Simulation summary

[r2SCAN] cubic Ca-Pt-Bi compound CaPt4Bi (space group No. 216): volume of the unit cell = 451.0 Å³, number of formula units Z = 4, volume per atom = 18.79 Å³
[r2SCAN] vacancy-ordered double perovskite ZrCs2Br6: conventional cell volume = 1328 Å³, number of atoms in the cell = 36
[r2SCAN] tetragonal V2MnO4 (space group No. 141): conventional cell volume (28 atoms) = 304.4 Å³
[PBE] tetragonal iron molybdenum oxide Fe2MoO6 (space group No. 98): volume of the unit cell = 1413 Å³, number of formula units Z = 4
[PET-MAD-S 1.6 (machine-learned potential)] Si3CGe2 (space group I-4m2): cell volume V = 211.8 Å³, number of atoms in the cell = 12
[r²SCAN+U] monoclinic potassium neptunium plutonium oxide K3NpPu2O9 (space group No. 8): volume of the conventional unit cell = 471.3 Å³, number of formula units Z = 2
[HSE06] TaAg (space group C2/m): volume of the conventional unit cell (4 atoms) = 69.53 Å³, volume per atom = 17.38 Å³
[PET-OMat-S (machine-learned potential)] Rh2Co (space group P-3m1): unit cell volume (Z = 2) = 79.11 Å³, volume per atom = 13.18 Å³
[MACE-MPA-0+D3(BJ) (machine-learned potential)] monoclinic NbOBrI2 (space group No. 12): volume of the unit cell = 591.7 Å³, number of formula units Z = 4
[SevenNet-l3i5 (machine-learned potential)] tetragonal ZnPbSTe (space group No. 119): unit-cell volume (16 atoms) = 422.1 Å³
[SG4] trigonal magnesium cadmium mercury selenide Mg3Cd2HgSe6 (space group No. 156): volume of the conventional unit cell (Z = 1) = 327.3 Å³, volume per atom = 27.27 Å³
[r2SCAN] tetragonal Al4GaAs2Sb3 (space group No. 119): volume of the conventional unit cell = 535.1 Å³, number of formula units Z = 2
[PBE] trigonal gallium aluminum phosphide GaAl5P6 (space group No. 156): cell volume V (Z = 1) = 250.3 Å³
[PET-OMAD-S (machine-learned potential)] hexagonal molybdenum nitride MoN (space group No. 194): volume of the conventional unit cell = 78.50 Å³, number of formula units Z = 4
[r²SCAN+rVV10] tetragonal lithium zinc tin selenide Li2ZnSnSe4 (space group No. 121): unit cell volume = 385.3 Å³, number of formula units Z = 2, volume per atom = 24.08 Å³
[r2SCAN] monoclinic AlMg2SrBaLiN4 (space group No. 11): conventional cell volume (20 atoms) = 285.4 Å³, volume per atom = 14.27 Å³
[r²SCAN+rVV10] trigonal actinium oxide Ac2O3 (space group No. 164): cell volume (Z = 1) = 90.70 Å³, volume per atom = 18.14 Å³
[HSE06+D3] monoclinic copper phosphide CuP2 (space group No. 14): unit cell volume = 184.4 Å³, number of atoms in the cell = 12, volume per atom = 15.37 Å³
[BLYP] rock-salt PbTe (space group No. 225): volume of the unit cell = 305.7 Å³, number of atoms in the cell = 8
[r2SCAN] tetragonal Sr-Pd-Be compound SrPd2Be2 (space group No. 139): unit-cell volume (10 atoms) = 170.9 Å³, volume per atom = 17.09 Å³
[r²SCAN+rVV10] trigonal InSiHS (space group No. 164): unit cell volume = 171.0 Å³, number of atoms in the cell = 8
[r2SCAN] orthorhombic cobalt copper indium antimonide CoCuInSb (space group No. 31): unit cell volume = 132.9 Å³, number of atoms in the cell = 8, volume per atom = 16.62 Å³
[r2SCAN] In12Ga7Sn (space group R-3): cell volume (hexagonal axes, 60 atoms) = 1443 Å³
[r2SCAN] tetragonal Hf-Zr-Os compound HfZr3Os4 (space group No. 139): unit cell volume = 278.6 Å³, number of atoms in the cell = 16, volume per atom = 17.41 Å³
[PBEsol] Hf4CoZn (space group P4/mmm): volume of the conventional unit cell (6 atoms) = 108.0 Å³, volume per atom = 18.00 Å³
[r2SCAN] hexagonal Ce-Ni-Zn compound CeNiZn (space group No. 189): conventional cell volume = 162.1 Å³, number of formula units Z = 3, volume per atom = 18.01 Å³
[rSCAN] cubic Ag3SeO4F (space group No. 215): unit cell volume = 131.8 Å³, number of formula units Z = 1
[r2SCAN] Ca2RhZn6 (space group R-3m): unit cell volume (hexagonal axes, 54 atoms) = 954.2 Å³, volume per atom = 17.67 Å³
[r2SCAN] tetragonal potassium bismuth tantalum oxide KBi2TaO6 (space group No. 99): unit-cell volume = 155.8 Å³, number of formula units Z = 1
[r2SCAN] monoclinic rhodium tin telluride RhSnTe (space group No. 14): unit cell volume (Z = 4) = 271.3 Å³
[PBE+U] monoclinic strontium nickel tin oxide Sr3Ni2Sn4O14 (space group No. 5): volume of the conventional unit cell = 691.8 Å³, number of atoms in the cell = 46, volume per atom = 15.04 Å³
[SevenNet-0 (machine-learned potential)] α-Cr: cell volume (2 atoms) = 23.26 Å³